Compound & Space group & Theory & Result \\
\hline
BaSr2O3 & Immm & DFT (r2SCAN) & effective electron mass in the a direction 0.42 m₀; m_e*[001] 0.49 m₀; electron effective mass along the b axis 0.78 m₀ \\
TaO2Cl & Cmcm, #63 & r²SCAN+rVV10 & effective electron mass in the a direction 0.28 m₀; m_e*[001] 0.44 m₀ \\
AgCd2InS4 & I-42m, #121 & r²SCAN+rVV10 & in-plane electron effective mass m*_ab 0.16 m₀; m_e*[001] 0.15 m₀ \\
NaAc2US6 & R3 & r²SCAN+rVV10 & in-plane electron effective mass m*_ab 8.5 m₀ \\